| crystal | space group | theory | result |
|---|---|---|---|
| monoclinic NaTlBi2S4 | P2/m | r2SCAN+rVV10 | cell volume V 203.0 Å³; number of formula units Z 1 |
| Am2AsP | P4/mmm | r2SCAN | cell volume V 101.3 Å³; number of formula units Z 1 |
| orthorhombic MgScO(BO3) | Pmc21 | r2SCAN | conventional cell volume 285.6 Å³; number of atoms in the cell 28 |
| monoclinic InTe | C2/m | optB88-vdW | unit cell volume (8 atoms) 271.6 Å³ |
| tetragonal PtNiCu2 | P4/mmm | vdW-DF-cx | cell volume (4 atoms) 49.04 Å³ |
| B1 PbTe | - | PBEsol | conventional cell volume 266.6 Å³; number of atoms in the cell 8 |
| Ir2Rh4Al3Ge3 | Pmmm | HSE06 | unit cell volume (12 atoms) 164.0 Å³; volume per atom 13.67 Å³ |
| GdCu18In9Ga8O36 | P1 | r2SCAN | unit cell volume 900.0 Å³; number of formula units Z 1 |
| NaTaCl6 | P312 | r2SCAN+rVV10 | unit cell volume (Z = 1) 216.1 Å³; volume per atom 27.01 Å³ |
| tetragonal Nb2CrB2 | P4/mbm | r2SCAN | unit cell volume 114.1 Å³; number of formula units Z 2 |
| BaTiO3 | C2/m | HSE06 | conventional cell volume (Z = 4) 330.3 Å³ |
| tetragonal La2Pt4InPb3 | P-4m2 | PET-MAD-S 1.6 (machine-learned potential) | unit cell volume 239.6 Å³; number of formula units Z 1 |
| orthorhombic SrCdIn | Imm2 | r2SCAN | unit cell volume 350.4 Å³; number of atoms in the cell 12 |
| trigonal Se | P3121 | PBE+D4+SOC | unit cell volume 73.11 Å³; number of atoms in the cell 3 |
| orthorhombic GaTeCl | Pnnm | PBE+D3(BJ) | unit cell volume (Z = 4) 339.1 Å³; volume per atom 28.26 Å³ |
| InAl4P4Sb | R3m | PET-OMat-S (machine-learned potential) | volume of the unit cell (hexagonal axes, 30 atoms) 706.6 Å³; volume per atom 23.55 Å³ |
| triclinic Gd2Mo4O15 | P-1 | r2SCAN | volume of the unit cell (Z = 3) 958.2 Å³; volume per atom 15.21 Å³ |
| orthorhombic TiMoPtAl5 | Pmm2 | AM05 | unit cell volume 119.6 Å³; number of atoms in the cell 8 |
| bixbyite-type Al2O3 | - | PBE | cell volume 721.8 Å³; number of atoms in the cell 80 |
| trigonal HgPo | P3121 | r2SCAN+rVV10 | unit cell volume (6 atoms) 197.2 Å³ |
| tetragonal ZnSe | I-4m2 | r2SCAN | cell volume V 90.90 Å³; number of atoms in the cell 4 |
| YAl2 | Fd-3m | PBE | volume of the unit cell (24 atoms) 488.1 Å³ |
| orthorhombic ZnSnN2 | Ima2 | PBEsol | volume of the unit cell 437.2 Å³; number of formula units Z 8 |
| monoclinic Pd2InGa | P21/c | r2SCAN | conventional cell volume (16 atoms) 275.2 Å³ |